DFT results

- MgIrF₆ [R3̄], temperature: 300: Boltzmann equation in PET-OMat, on a structure that the potential relaxed and DFT didn't mean width of the phonons, as a share of their frequency, at 300 K by the Boltzmann equation in a learned potential 3.21 %, share of the lattice thermal conductivity that is tunnelling between modes at 300 K by the Boltzmann equation in a learned potential 4.84 %, share of the heat-carrying phonons' scattering that is by four-phonon collisions at 300 K by the Boltzmann equation in a learned potential 12.1 %, free path beyond which half of the heat is carried at 300 K by the Boltzmann equation in a learned potential 28.1 nm